First-principles data

## amorphous Si69Ba25Al6 oxide
r2SCAN+rVV10 results
remark: a learned potential made the glass
dens.: 3.192 g/cm3
Young's modulus of elasticity: 53.192 GPa
average coordination number of the cations: 4.792
mean nearest-neighbour bond distance: 2.083 angstrom
energy of formation: -3.100 eV/atom

## tetragonal Al<sub>8</sub>Cu<sub>4</sub>Zr [I4/mmm, no. 139]
r2SCAN meta-GGA results
reflection dip wavelength λ<sub>dip</sub>: 450 nm
reflectance at the local minimum of the reflection spectrum: 59 %

## wurtzite cadmium selenide [P6<sub>3</sub>mc, no. 186], bromine-for-selenium substitution, at the chemical potential limit most favorable to the defect
r2SCAN+rVV10 with HSE06 band edges results
remark: further charges may be stable
formation energy (E<sub>F</sub> = E<sub>g</sub>/2): -0.22 eV

## triclinic C<sub>12</sub>H<sub>4</sub>I<sub>4</sub>Te<sub>2</sub>S<sub>4</sub> [P-1, no. 2]
vdW-DF2 results
formation enthalpy: 0.1 eV/atom

## CsPbBiCl6 [P312], (11-20) surface, 7.3 Å film
HSE06 hybrid DFT results
theoretical band gap: 4.7 eV

## tetragonal AuPd<sub>12</sub>Cr<sub>3</sub> [P4/mmm, no. 123]
r2SCAN meta-GGA results
average Bader charge of Cr: 1.04 e
average Bader charge of Pd: -0.24 e
average Bader charge of Au: -0.18 e

## trigonal WVCN [P3m1, no. 156], under uniaxial strain of -0.8% in the [11-20] direction
r2SCAN meta-GGA results
remark: doubtful
electrical resistivity at 300 K: 24 μΩ-cm

## MoS<sub>2</sub>(0001) (P6<sub>3</sub>/mmc) with a CdO(100) (Fm-3m) overlayer
r2SCAN+rVV10 results
W<sub>sep</sub>: 0.53 J m-2
minimum interfacial distance: 3.01 angstrom
dipole potential step across the interface: 0.00 eV

## I4/mmm Hf3Te2(001) on I4/mmm HfH2(112)
r2SCAN+rVV10 results
W<sub>sep</sub>: 1.03 J m-2
minimum interfacial distance: 2.65 angstrom
contact potential V<sub>c</sub>: 0.701 eV

## cubic CuW [Fd-3m, no. 227]
r2SCAN meta-GGA results
magnetic moment: 0.0 μ_B/atom

## interface of InGaAs (In fraction 0.75) with InAlSb (In fraction 0.0625), pseudomorphic on GaSb(001)
HSE06+SOC results
electron barrier from In<sub>0.75</sub>Ga<sub>0.25</sub>As into In<sub>0.0625</sub>Al<sub>0.9375</sub>Sb: 1.381 eV
hole barrier from In<sub>0.75</sub>Ga<sub>0.25</sub>As into In<sub>0.0625</sub>Al<sub>0.9375</sub>Sb: -0.172 eV
theoretical bandgap of In<sub>0.75</sub>Ga<sub>0.25</sub>As: 0.194 eV
theoretical bandgap of In<sub>0.0625</sub>Al<sub>0.9375</sub>Sb: 1.402 eV

## tetragonal Rh<sub>2</sub>CoFe<sub>5</sub> [I4/mmm, no. 139], (001)-plane biaxial strain: -0.75%
HISS results
atomic volume: 13 Å³ per atom

## In5Al2As5Bi2 [R3m]
PET-MAD-S 1.6 (machine-learned potential) results
atomic volume: 29 Å³ per atom

## rhombohedral ZnSi<sub>2</sub>Se [R3m, no. 160]
r2SCAN meta-GGA results
r2SCAN electronic dielectric constant: 9.63

## monoclinic TiBa<sub>2</sub>S<sub>4</sub> [P2<sub>1</sub>/m, no. 11], chlorine-for-sulfur substitution, crystallographic site 2e at (0.63, 0.25, 0.95), synthesis conditions most favoring the defect
r2SCAN+rVV10 with HSE06 band edges results
remark: further charges may be stable
defect formation energy of the +1 charge state for E<sub>F</sub> at the valence band edge: -0.97 eV
defect formation energy of the 0 charge state for E<sub>F</sub> at the valence band edge: 1.52 eV
defect formation energy of the -1 charge state for E<sub>F</sub> at the valence band edge: 5.47 eV

## orthorhombic Ga<sub>2</sub>ZnCuIr<sub>2</sub>Zr<sub>3</sub> [Amm2, no. 38]
r2SCAN meta-GGA results
C11: 151 GPa
C12: 150 GPa
C13: 151 GPa
C22: 246 GPa
C23: 91.9 GPa
C33: 254 GPa